| compound | symmetry | functional | result |
|---|---|---|---|
| AgBaSeF | P4/nmm | DFT-r2SCAN | root-mean-square displacement of fluorine along the c axis at 298 K 0.119 angstrom; u_rms,⊥c(F, 298 K) 0.112 angstrom |
| tribarium silicate | I4/mcm | DFT-r2SCAN | root-mean-square displacement of barium along the c axis at 298 K 0.094 angstrom; u_rms,⊥c(Ba, 298 K) 0.093 angstrom; root-mean-square displacement of silicon along the c axis at 298 K 0.067 angstrom; u_rms,⊥c(Si, 298 K) 0.080 angstrom; root-mean-square displacement of oxygen along the c axis at 298 K 0.115 angstrom; u_rms,⊥c(O, 298 K) 0.120 angstrom |
| CuRb2Br3 | Pnma | r2SCAN+rVV10 | √⟨u_a²⟩ of Rb at 298 K 0.155 angstrom; RMS atomic displacement (Rb, b axis, 298 K) 0.161 angstrom; root-mean-square displacement of rubidium along the c axis at 298 K 0.158 angstrom; √⟨u_a²⟩ of Cu at 298 K 0.166 angstrom; RMS atomic displacement (Cu, b axis, 298 K) 0.187 angstrom; root-mean-square displacement of copper along the c axis at 298 K 0.173 angstrom |
| Be8Na5RbO11 | P-1 | DFT-r2SCAN | √⟨u_a²⟩ of Rb at 298 K 0.108 angstrom; RMS atomic displacement (Rb, b axis, 298 K) 0.122 angstrom; root-mean-square displacement of rubidium along the c axis at 298 K 0.093 angstrom; √⟨u_a²⟩ of Na at 298 K 0.138 angstrom; RMS atomic displacement (Na, b axis, 298 K) 0.141 angstrom; root-mean-square displacement of sodium along the c axis at 298 K 0.148 angstrom |